## amorphous Al2O3/crystalline Pt3Sc interface
r²SCAN with HSE06 band edges results
remark: a learned potential made the glass; doubtful
hole barrier: 3.662 eV

## crystalline Ti3Ir on amorphous ZrO2 with 2 O/nm² between them
r²SCAN with HSE06 band edges results
remark: a learned potential made the glass; doubtful
hole barrier: 4.239 eV

## amorphous ZrO2/largely disordered LaY interface, with 7 interfacial O atoms per nm²
r²SCAN with HSE06 band edges results
remark: a learned potential made the glass; doubtful
hole barrier: 4.436 eV

## amorphous ZrO2/crystalline NbAlN2 interface, with 2 interfacial O atoms per nm²
r²SCAN with HSE06 band edges results
remark: a learned potential made the glass; doubtful
hole barrier: 4.213 eV